Q: What does r2SCAN with spin–orbit coupling give for Pd₂Ni₂TiZrHfAs₄ (Pm, no. 6) (remark: The undoped crystal's own electrons and holes change the coefficient by 10 μV/K or more up to 10²⁰ per cm³ at 300 K, up to 10²¹ at 600 K and up to 10²¹ at 900 K, and the second set's often at heavier doping and lower temperature too. Those values, of which some even have their sign reversed, hang on the overlap, and on giving electrons and holes the same relaxation time. r2SCAN can close a real gap. HSE06 gives these bands no gap)?
A: The undoped conductivity over relaxation time (third, 300 K) is 6.2 ×10¹⁸ per Ω m s, the undoped conductivity over relaxation time (third, 600 K) is 8.9 ×10¹⁸ per Ω m s and the undoped conductivity over relaxation time (third, 900 K) is 11 ×10¹⁸ per Ω m s.

Task: estimate the rVV10 result for ordered MoS₀.₇₅Se₀.₂₅Te (P3m1, no. 156) (under biaxial strain of +1.6% in the (0001) plane).
Answer: volume 23.1 Å³/atom

Q: What does r2SCAN+rVV10 give for HfSc₂O (Cmmm, no. 65)?
A: The density of states within about 0.2 eV of the Fermi level is 0.726 states/eV per atom and the mean Fermi velocity is 3.384 10⁵ m/s.

Task: estimate the r²SCAN result for AlGdO₃ (R3̄c, no. 167) (at 300 kelvin).
Answer: cubic forces at classical thermal displacements percent of harmonic 12, four phonon percent of heat carrying phonons scattering 19 and tunnelling percent of conductivity 8

Q: What does r2SCAN with spin–orbit coupling give for ordered RbLiTe₀.₅Se₀.₅ (P4mm, no. 99)?
A: The valence spin splitting is 0.00 meV and the conduction spin splitting is 0.00 meV.

Q: What does r²SCAN give for Zn₆As₅ (R3̄c, no. 167)?
A: The mean Bader basin volume (Zn) is 14.6 Å³ and the mean Bader basin volume (As) is 24.7 Å³.

Task: estimate the DD-PBE0 result for ordered Sc₀.₅Al₀.₅N (P4/mmm, no. 123) (at p = 6 GPa).
Answer: theoretical band gap 1.31 eV

Task: estimate the r2SCAN shifted to the HSE06 gap result for TiCaO₃ (P4mm, no. 99).
Answer: onset of direct absorption at 1 per μm 4.48 eV, theoretical onset above band gap 0.72 eV, onset of direct absorption at 10 per μm 4.52 eV, direct absorption at 589 nm 0.00 per μm and efficiency of an ideal solar cell 0.5 μm thick by direct absorption 0.0 %

Q: What does r2SCAN+U+rVV10 give for VTiKBr₆ (C2/c, no. 15)?
A: The electron mass (at 5° from the normal to the bc plane) is 9.0 m_e and the electron mass (at 5° from c) is 47 m_e.

Q: What does PBEsol give for La₄Ba₂S₇O (R3m, no. 160)?
A: The hole mass (harmonic mean over directions) is 1.429 m_e, the highest zone-centre vibration of the computed cell is 307.4 cm⁻¹ and the energy of mixing from BaLa2O4 and BaLa2S4 in the Fd-3m structure is 21.95 meV/atom.

Task: estimate the r2SCAN+rVV10 result for SrKP (Pnma, no. 62).
Answer: energy above hull 0.0 meV/atom, cohesive energy 3.07 eV/atom and density 2.78 g/cm³

Q: What does HSE06 give for Co on Ga's site in BaCaGa4O8 (Imm2) (remark: further charges may be stable)?
A: The transition level above valence band (+1/0) is 1.27 eV, the transition level below conduction band (+1/0) is 3.66 eV, the transition level above valence band (0/-1) is 3.08 eV and the transition level below conduction band (0/-1) is 1.85 eV.

Task: estimate the r2SCAN+rVV10 with HSE06 band edges result for P63/mmc WS2(0001) on P-3m1 SrMg2N2(0001).
Answer: valence offset (film less substrate) -0.58 eV and conduction offset (film less substrate) -2.02 eV

Task: estimate the HSE06 result for Ni₂CuAgO₄ (P6̄m2, no. 187).
Answer: volume 11.0 Å³/atom

Q: What does r2SCAN with HSE06 band edges give for a silicon substitutional on gallium in ordered AgIn₀.₅Ga₀.₅S₂ (I4̄, no. 82)?
A: The transition level above valence band (+1/0) is 1.80 eV and the transition level below conduction band (+1/0) is 0.03 eV.

Q: What does PBEsol give for RhSc₆As₂ (P31m, no. 157)?
A: The density of states within about 0.4 eV of the Fermi level is 1.162 states/eV per atom.